[DFT-r2SCAN] GaMgO4Rh in #91: high-frequency edge of the phonon DOS = 688 1/cm, highest LO phonon frequency at Γ = 688 1/cm, phonon band center = 398 1/cm, equivalent Debye temperature for the first phonon frequency moment = 763 K, maximum phonon gap = 12 1/cm, vibrational energy at 0 K = 74.0 meV atom⁻¹
[r2SCAN+U] melilite-type CoK2O7V2: high-frequency edge of the phonon DOS = 983 1/cm, highest LO phonon frequency at Γ = 981 1/cm, phonon band center = 352 1/cm, equivalent Debye temperature for the first phonon frequency moment = 676 K, maximum phonon gap = 222 1/cm, vibrational energy at 0 K = 65.5 meV atom⁻¹